First-principles data

formula; space group; theory; remark; result
CsRbGeO2S; C2/m; r2SCAN; -; "unit-cell volume 595.2 Å³; number of formula units Z 4"
CuAgSn6; R-3; PBEsol; -; "conventional cell volume (hexagonal axes) 574.3 Å³; number of formula units Z 3"
PbSnS3; C2/m; AM05; -; "volume of the conventional unit cell (20 atoms) 504.8 Å³; volume per atom 25.24 Å³"
MgZr2; R-3m; PET-MAD-S 1.6 (machine-learned potential); -; "unit cell volume (hexagonal axes, Z = 3) 212.2 Å³; volume per atom 23.58 Å³"
Hf4MoC5; I4/m; r2SCAN; -; "volume of the conventional unit cell 239.4 Å³; number of atoms in the cell 20; volume per atom 11.97 Å³"
Ta3Nb3Pt2; R32; PBEsol; -; "cell volume V (hexagonal axes) 405.0 Å³; number of formula units Z 3"
chromium tribromide (CrBr3); R-3; r²SCAN+rVV10; -; "unit cell volume (hexagonal axes) 635.0 Å³; number of formula units Z 6"
ReCrB2; Amm2; HSEsol; -; "cell volume V (8 atoms) 70.90 Å³; volume per atom 8.862 Å³"
LaFe2Al8; Pbam; r2SCAN; -; "unit cell volume (Z = 4) 730.4 Å³; volume per atom 16.60 Å³"
Zr2PdLi3Al2; P3m1; PBEsol; -; cell volume (8 atoms) 132.1 Å³
ZrNi4P2; P42/mnm; r2SCAN; -; "volume of the conventional unit cell 168.4 Å³; number of atoms in the cell 14"
MgMnPt4Au2N2; I4/mmm; PET-OMat-S (machine-learned potential); not the ground state; "unit-cell volume 289.1 Å³; number of formula units Z 2"
CaN7; C2/m; r2SCAN; -; "unit cell volume 698.9 Å³; number of formula units Z 4; volume per atom 21.84 Å³"
NbMo; Cmmm; PET-OMat-S (machine-learned potential); -; unit-cell volume (4 atoms) 67.69 Å³
Ca3Se2Te; P-3m1; N12; -; "unit cell volume 163.1 Å³; number of formula units Z 1"
zinc-blende scandium nitride; -; HSE06; -; unit cell volume (8 atoms) 115.8 Å³
Nb7Pt; R-3m; r2SCAN; -; volume of the unit cell (hexagonal axes, 48 atoms) 842.4 Å³
CaZn2Ge2; P4/nmm; r2SCAN; -; "conventional cell volume 191.1 Å³; number of atoms in the cell 10"
MgZn4CdO6; P3m1; PET-OMAD-S+D3(BJ) (machine-learned potential); -; conventional cell volume (12 atoms) 146.9 Å³
Cu3In3SiSe8; P-4; HSE06; -; "cell volume 376.1 Å³; number of formula units Z 1"
ScBiMn2O6; R3; SevenNet-l3i5 (machine-learned potential); -; "unit-cell volume (hexagonal axes) 365.6 Å³; number of formula units Z 3"
double perovskite Cs2CuBiCl6; -; rev-vdW-DF2; -; volume of the unit cell (40 atoms) 1171 Å³
MoNb2Ru3; P4/mmm; PBEsol; -; "cell volume V 90.73 Å³; number of atoms in the cell 6"
RuCu4Au4; I4/mmm; HSE06; -; "cell volume V 269.2 Å³; number of formula units Z 2; volume per atom 14.95 Å³"
MoCo2B4; Immm; PBEsol; -; unit cell volume (Z = 2) 112.5 Å³
SiGe; P4122; GFN1-xTB (tight binding); -; "unit cell volume 184.8 Å³; number of atoms in the cell 8; volume per atom 23.10 Å³"
B2 iron monosilicide; -; TPSS; -; volume of the unit cell (2 atoms) 20.44 Å³
CaCo2Si2N; I4/mmm; r²SCAN+rVV10; -; volume of the conventional unit cell (12 atoms) 160.8 Å³
EuZnIn12Se7S7; P3; r²SCAN+rVV10; -; unit cell volume (28 atoms) 865.8 Å³
rhombohedral GST124; -; rev-vdW-DF2; -; "volume of the conventional unit cell (hexagonal axes, 21 atoms) 652.9 Å³; volume per atom 31.09 Å³"
Sc2RuCd2; I4/mmm; r2SCAN; -; "unit cell volume (10 atoms) 194.8 Å³; volume per atom 19.48 Å³"
B1 potassium hydride; -; PET-OMAD-S (machine-learned potential); -; "unit cell volume 176.2 Å³; number of formula units Z 4"